First-principles data

| formula | symmetry | functional | cohesive energy correction ΔE_coh from AFQMC [eV/atom] |
|---|---|---|---|
| 2H-gallium monoarsenide | - | AFQMC on cohesion (against r2SCAN+rVV10) | -0.09 |
| Cu2MgSnS4 | I-42m | AFQMC on cohesion (against r2SCAN) | 0.01 |